Sc₂GeTe₄ in Imma was studied in r2SCAN+rVV10, where its magnetic moment per formula unit equals 0.00 μB. Ti₃Bi₂ in R-3m was studied in r2SCAN, where its magnetic moment per formula unit equals 0.00 μB. Within SOGGA, Ni2PtPd in P4/mmm is found to have a total spin moment of 2.06 μB per formula unit. LiGe2N3 in Imm2 was studied in HSE06, where its total spin moment per formula unit equals 0.00 μB.